Simulation summary

OFR2 gives tetragonal zirconium orthogermanate [I4₁/a] a cell volume V of 250.4 Å³ and a number of atoms in the cell of 24.
PBE+D3 predicts that tetragonal ordered InP₀.₅As₀.₅ [P4̄m2] has a volume of the unit cell (4 atoms) of 108.7 Å³.
PBEsol gives rhombohedral GaAlSb₂ [R3m] a unit cell volume (hexagonal axes) of 347.6 Å³ and a number of formula units Z of 3.
r²SCAN predicts that MgZr3 [P-6m2] has a cell volume of 93.16 Å³, a number of formula units Z of 1 and a volume per atom of 23.29 Å³.
HSE06 gives monoclinic silicon(IV) oxide [Cc] a cell volume (24 atoms) of 375.8 Å³.
r²SCAN predicts that cubic Mn₅AuS₈ [F4̄3m] has a unit cell volume (56 atoms) of 1049 Å³.
PET-OMat-S (machine-learned potential) gives tetragonal MgPd₅Te [P4/mmm] a volume of the conventional unit cell of 121.7 Å³ and a number of atoms in the cell of 7.
r²SCAN gives tetragonal Zr₂Ir₅AlB₂ [P4/mbm] a cell volume (20 atoms) of 274.2 Å³ and a volume per atom of 13.71 Å³.
PBEsol gives rhombohedral AlB₄P₅ [R3m] a unit cell volume (hexagonal axes, 30 atoms) of 390.2 Å³ and a volume per atom of 13.01 Å³.
r²SCAN gives CaBiF7 [Cmcm] a unit cell volume of 658.4 Å³ and a number of formula units Z of 4.
PBEsol gives trigonal Sr₅Ta₄O₁₅ [P3̄m1] a unit cell volume (Z = 1) of 317.7 Å³ and a volume per atom of 13.24 Å³.
PET-MAD-S 1.6 (machine-learned potential) gives gray tin (elemental tin) a unit cell volume of 285.0 Å³ and a number of atoms in the cell of 8.
SevenNet-0 (machine-learned potential) gives La3NOSe2 [C2/m] a conventional cell volume (Z = 4) of 675.2 Å³ and a volume per atom of 24.12 Å³.
r²SCAN gives Ca3Ir4Ge4 [I-43m] a unit cell volume of 435.8 Å³ and a number of formula units Z of 2.
r2SCAN+rVV10 predicts that orthorhombic CdIn₂Sn₂Se₂S₆ [Imm2] has a unit cell volume of 621.4 Å³, a number of formula units Z of 2 and a volume per atom of 23.90 Å³.
PET-OMat-S (machine-learned potential) gives trigonal Pb₃HgS₂Te₂ [P3m1] a unit-cell volume (Z = 1) of 310.4 Å³ and a volume per atom of 38.80 Å³.